Simulation summary

tetragonal BaCrS2 in P4/nmm, No. 129 by r2SCAN+rVV10 -> total magnetic moment 0.00 μB/formula unit
trigonal Hf2SnB3 in P-3m1, No. 164 by r²SCAN -> magnetic moment 0.00 μB/formula unit
Lu2S3 in Fddd by r2SCAN+rVV10 -> magnetic moment 0.00 μB per formula unit
TlPbSbO6 in P312 by r²SCAN -> total spin moment per formula unit 0.00 μB
rhombohedral PaZr4S8 in R-3m, No. 166 by r²SCAN -> total spin moment per formula unit 0.66 μB
FeC6N2H6S2Cl2 in C2/c by r2SCAN+rVV10 -> total magnetic moment 0.00 μB per formula unit
monoclinic Pd2SnAs in P21/c, No. 14 by r²SCAN -> total magnetic moment per formula unit 0.00 μB
hexagonal plutonium disilicide (PuSi2) in P6/mmm, No. 191 by r²SCAN -> total magnetic moment 0.00 μB per formula unit
orthorhombic YAu in Cmcm, No. 63 by r2SCAN+rVV10 -> net moment 0.00 μB/formula unit
Zr5Ge2Sb2 in Cmce by r2SCAN+rVV10 -> magnetic moment 0.00 μB/formula unit
rhombohedral CoZrO3 in R-3, No. 148 by PBEsol+SOC (remark: another spin order may be lower) -> magnetic moment per formula unit 3.00 μB
AlTaO4 in Pbcn by r²SCAN -> net magnetic moment 0.00 μB/formula unit
SrMnCl4 in P21/c by r2SCAN+U -> magnetic moment 0.00 μB per formula unit
cubic MnCo3N in Pm-3m, No. 221 by GGA-PBE -> total spin moment 7.89 μB per formula unit
trigonal Cs3(NO3)I2 in P321, No. 150 by r2SCAN+rVV10 -> net magnetic moment 0.00 μB per formula unit
rhombohedral KScTeS in R3m, No. 160 by r2SCAN+rVV10 -> magnetic moment 0.00 μB per formula unit
rhombohedral Ag3AuO2 in R-3m, No. 166 by r²SCAN -> net moment 0.00 μB per formula unit
La3CoPbO8 in Cmcm by PBE+U -> net moment per formula unit 0.00 μB
LiBeSb in P4/nmm by r²SCAN -> total magnetic moment per formula unit 0.00 μB
tetragonal tungsten hemiboride (W2B) in I4/mcm, No. 140 by r2SCAN+rVV10 -> net moment 0.00 μB/formula unit
cubic Pb2TiRuO6 in Fm-3m, No. 225 by DFT-LDA -> total magnetic moment 0.00 μB/formula unit
pyrochlore Lu2V2O7 by r²SCAN -> magnetic moment 2.00 μB/formula unit
tetragonal Fe5Pt3 in I4/mmm, No. 139 by r²SCAN -> total spin moment per formula unit 16.35 μB
AgFeS2 in I-4 by HSE -> magnetic moment per formula unit 0.00 μB
Li4MgCdCo2N4 in Pm by r2SCAN+rVV10 (remark: not the ground state) -> magnetic moment 6.0 μB/formula unit
Ag2Se in Cmcm by r²SCAN -> magnetic moment per formula unit 0.00 μB
rhombohedral WBe6Al2C6 in R-3, No. 148 by r²SCAN -> total spin moment 0.00 μB/formula unit
TiP-type zirconium monophosphide by r²SCAN -> total magnetic moment 0.00 μB/formula unit
NaPb8Sn18Te27 in Fm-3m by r²SCAN -> magnetic moment per formula unit 0.00 μB
hexagonal Sc2BeSi3 in P6/mmm, No. 191 by r²SCAN -> total spin moment per formula unit 0.00 μB
tetragonal Ag3SbO4 in P41, No. 76 by r²SCAN -> total magnetic moment 0.00 μB per formula unit
CsTlCrO3 in Cmcm by r²SCAN -> net magnetic moment 0.01 μB per formula unit